formula & space group & system & method & remark & result & experiment \\
\hline
Mg$_{3}$Nb$_{6}$O$_{11}$ & P-3m1 & C replacing O, 3f site at (0.5, 0, 0.5) & r2SCAN with HSE06 band edges & further charges may be stable & PL FWHM (300 K, hole capture, initial charge -1) 0.34 eV & - \\
ZnFeCrO$_{4}$ & Imma & - & DFT (r2SCAN) & - & r²SCAN fraction of the positive part of CTE(300 K) compensated by modes with γ$_{i}$ < 0 5 %; α$_{V}$/3 at 300 K (r2SCAN, full QHA) 5.5 10⁻⁶/K; thermoelastic relaxation strength at 300 K (r2SCAN) 4.95 parts per thousand & - \\
BaFe2IrO6(O2) & C2/m & - & hybrid DFT (HSE06) & - & calculated band-gap energy 0.84 eV & - \\
CoRh$_{2}$Ni & I-4m2 & at the lattice parameters of CoRh$_{2}$Pt & DFT (r2SCAN) & - & nearest-neighbor distance averaged over all atoms 2.676 Å; avg. NN distance at the Ni site (12 neighbors) 2.678 Å & - \\
ordered Cd$_{0.6}$Hg$_{0.4}$Se & I-4m2 & - & PBEsol0+SOC & - & calculated E$_{g}$^dir 1.118 eV & - \\
MgC$_{4}$O$_{4}$ & I4$_{1}$/amd & - & hybrid DFT (HSE06) & - & calculated band-gap energy 5.24 eV & - \\
D019 Fe$_{3}$Sn & P6$_{3}$/mmc & at T = 300 K & DFT (r2SCAN) & - & median mean free path of heat carriers 11 nm; median phonon group velocity (heat-carrying modes) 2.4 km/s; median relaxation time τ of the heat carriers 4.0 ps & - \\
FeInV2O8 & C2/m & - & r2SCAN+U & - & maximum local magnetic moment 3.93 μ_B; μ_0M_s 0.00 T; energy change from FM to the most stable non-FM ordering -3 meV per magnetic atom & - \\
ordered Al$_{0.5}$Ga$_{1.5}$Te$_{3}$ & P1 & - & hybrid DFT (HSE06) & - & softest optical mode frequency at q = 0 (negative if unstable) 38.55 cm⁻¹ & - \\
Sr$_{2}$CuZn & R3m & - & r2SCAN+rVV10 & - & ⟨V$_{Bader}$⟩(Sr) 35.0 Å^3; ⟨V$_{Bader}$⟩(Cu) 28.4 Å^3; ⟨V$_{Bader}$⟩(Zn) 30.1 Å^3 & - \\
α-quartz germanium oxide & P3$_{1}$21 & complex formed by Al replacing Ge and F replacing O & hybrid DFT (HSE06) & Al_Ge–F_O(-2) is lower with its parts further apart & association energy (Al$_{Ge}^{-}$ + F$_{O}^{-}$ → (Al$_{Ge}$-F$_{O}$)$^{2-}$, energy released on pairing) -0.89 eV & - \\
Ba$_{2}$LaSnS$_{5}$ & Cmc2$_{1}$ & - & r2SCAN+rVV10 & - & ⟨V$_{Bader}$⟩(Ba) 26.9 Å^3; ⟨V$_{Bader}$⟩(La) 21.6 Å^3; ⟨V$_{Bader}$⟩(Sn) 19.8 Å^3; ⟨V$_{Bader}$⟩(S) 31.5 Å^3 & - \\
Na$_{4}$NiRhO$_{6}$ & C2 & - & r2SCAN+U & - & ΔH$_{f}$ -1.41 eV atom⁻¹ & - \\
Y$_{2}$Co$_{5}$P$_{2}$ & P4/mmm & (001) biaxial strain, ε = +3% & DFT (r2SCAN) & - & average DOS within approximately ±0.2 eV of the Fermi level 0.654 states/eV per atom; spin polarization P close to the Fermi level -23.42 %; maximum local spin moment 1.501 μ_B & - \\
Rb$_{6}$PbF$_{12}$ & R-3 & - & DFT (r2SCAN) & - & V$_{zz}$(Rb) -4.02 ×10²¹ V/m²; Rb quadrupolar asymmetry parameter η$_{Q}$ 0.73; Rb quadrupolar coupling magnitude 13.0 MHz; highest Rb NQR frequency 7.03 MHz; V$_{zz}$(Pb) 8.09 ×10²¹ V/m²; Pb quadrupolar asymmetry parameter η$_{Q}$ 0.00 & - \\
cubic copper(II) hexafluorozirconate & Fm-3m & - & r2SCAN+D3(BJ) & - & D$_{calc}$ 3.473 g/cm^3; nearest-neighbor distance averaged over all atoms 1.996 Å; lattice parameter along the a axis 8.011 Å; minimum distance from Cu to any other atom 1.994 Å & - \\
Ga$_{2}$Se$_{5}$ & I4/m & - & r2SCAN with spin–orbit coupling & - & S$_{a}$ (undoped, 900 K) -238 μV K⁻¹; Seebeck coefficient S$_{c}$ of the undoped material at 900 K -714 μV K⁻¹ & - \\
ferroelectric lead bismuth niobate & - & - & DFT (r2SCAN) & - & c-axis electron effective mass 0.64 m_0; b-axis electron effective mass 1.4 m_0 & - \\
Sc$_{2}$WO$_{6}$ & P4$_{2}$/mnm & - & DFT (r2SCAN) & - & slope of the VB edge energy vs. temperature at T = 300 K in a fixed cell 0.23 meV/K; fixed-lattice zero-point renormalisation of the valence band edge 248 meV; VB edge energy shift ΔE$_{v}$ at 300 K excluding lattice expansion 282 meV & - \\
CoAg$_{2}$SnSe$_{4}$ & I-4 & - & hybrid DFT (HSE06) & not the ground state & net spin moment 0.38 μB per atom & - \\
NbCo$_{4}$Ga & F-43m & - & hybrid DFT (HSE06) & - & softest optical mode frequency at q = 0 (negative if unstable) -53.97 cm⁻¹ & - \\
TiAu$_{4}$ & I4/m & - & DFT (r2SCAN) & The state that began with all its spins parallel has moments of quite other sizes, and lies 13 meV per spin above this order in r2SCAN, which is far less than in the model. So its spins don't follow the model, and none of these values can be relied on & magnetic ordering temperature in the mean-field approximation 131 K; asymptotic Curie temperature -155 K; bandwidth of spin-wave excitations 145 meV & - \\
C$_{28}$H$_{32}$Cl$_{2}$MnN$_{8}$O$_{2}$ & P-1 & - & r2SCAN+rVV10 & - & valence-band effective DOS at 300 K 1e+21 per cm³; E(VB) − E(VB−1) in the spin channel of the valence-band maximum 0.46 eV; absolute energy difference between the majority- and minority-spin VBMs 1.81 eV & - \\
C$_{6}$H$_{12}$Br$_{2}$N$_{4}$NiO$_{2}$ & P2$_{1}$/c & - & r2SCAN+rVV10 & - & b-axis hole effective mass 12 m_0 & - \\
Pu$_{4}$MoO$_{10}$ & R-3m & - & DFT (r2SCAN) & - & shortest Mo–O bond length 2.06 Å; shortest Pu–O bond length 2.31 Å & - \\
La5Sc4Au4 & I4/m & - & DFT (r2SCAN) & - & ΔH$_{f}$ -0.54 eV atom⁻¹ & - \\
MnCo$_{2}$Pt$_{5}$Ni$_{2}$ & P2/m & - & SevenNet-0 (machine-learned potential) & - & softest optical mode frequency at q = 0 (negative if unstable) 36.12 cm⁻¹ & - \\
Rb$_{2}$Ge$_{3}$Br$_{8}$ & C2/m & - & r2SCAN+rVV10 & - & density-of-states mass of conduction electrons 0.72 m_0; electron effective density of states (Nc) at 300 K 1.5e+19 per cm³; energy separation between the two lowest conduction bands 0.75 eV; hole effective mass 4.8 m_0; hole DOS effective mass 9.1 m_0; valence-band effective DOS at 300 K 6.9e+20 per cm³ & - \\
(110) WTc$_{3}$ surface & P4$_{2}$/mmc & - & DFT (r2SCAN) & - & vacuum work function 4.22 eV & - \\
β-silver bismuth selenide & - & Se monovacancy, growth conditions most conducive to defect formation & r2SCAN with HSE06 band edges & further charges may be stable & formation energy in the +2 charge state with the Fermi level at the valence band maximum 0.71 eV; formation energy in the +1 charge state with the Fermi level at the valence band maximum 1.15 eV; formation energy in the 0 charge state with the Fermi level at the valence band maximum 1.30 eV & - \\
CoTh$_{2}$Br$_{2}$ & C2/m & - & r2SCAN+rVV10 & - & interband part of Im ε(ω) at a photon energy of 0.5 eV 7.6; interband part of Im ε(ω) at a photon energy of 0.75 eV 13; interband part of Im ε(ω) at a photon energy of 1 eV 10; interband part of Im ε(ω) at a photon energy of 1.25 eV 6.1; interband part of Im ε(ω) at a photon energy of 1.5 eV 6.9; interband part of Im ε(ω) at a photon energy of 2 eV 5.8 & - \\
cobalt monosilicide & C2/m & - & DFT (r2SCAN) & - & ΔH$_{f}$ -0.41 eV atom⁻¹ & CoSi (FeSi type, P213): formation enthalpy = -24 kcal/mol, or -0.52 eV/atom \\